First-principles data

## CuCoMnO4 in P4122
r2SCAN+U results
magnitude of CQ(Co): 10.8 MHz
frequency of the uppermost Co NQR line: 2.32 MHz
Vzz(Mn): -2.72 ×10²¹ V/m²
EFG asymmetry (Mn): 0.11
magnitude of CQ(Mn): 21.7 MHz
frequency of the uppermost Mn NQR line: 6.49 MHz

## ScZrAu in Pnma
r²SCAN results
magnitude of CQ(Zr): 22.5 MHz
frequency of the uppermost Zr NQR line: 6.74 MHz

## Mg2HfIn4 in Cmmm
r²SCAN results
magnitude of CQ(Hf): 797 MHz
frequency of the uppermost Hf NQR line: 163 MHz

## YFeBN in P4/nmm
r²SCAN results
magnitude of CQ(B): 1.33 MHz
frequency of the uppermost B NQR line: 0.666 MHz
Vzz(N): -0.36 ×10²¹ V/m²
EFG asymmetry (N): 0.00
magnitude of CQ(N): 0.179 MHz
frequency of the uppermost N NQR line: 0.135 MHz

## Mn2GaV2Se8 in Imm2
r²SCAN results
magnitude of CQ(Ga): 7.56 MHz
frequency of the uppermost Ga NQR line: 4.29 MHz
Vzz(V): 1.15 ×10²¹ V/m²
EFG asymmetry (V): 0.25
magnitude of CQ(V): 1.45 MHz
frequency of the uppermost V NQR line: 0.309 MHz

## BaZnCl4 in Pbcn
r2SCAN+rVV10 results
magnitude of CQ(Zn): 4.89 MHz
frequency of the uppermost Zn NQR line: 1.43 MHz

## Sr2MgCu2Zn in Ibam
r²SCAN results
magnitude of CQ(Mg): 3.08 MHz
frequency of the uppermost Mg NQR line: 0.910 MHz
Vzz(Cu): 2.10 ×10²¹ V/m²
EFG asymmetry (Cu): 0.00
magnitude of CQ(Cu): 11.2 MHz
frequency of the uppermost Cu NQR line: 5.60 MHz

## La2ScPt4Ga3 in P-4m2
r²SCAN results
magnitude of CQ(Sc): 11.6 MHz
frequency of the uppermost Sc NQR line: 2.48 MHz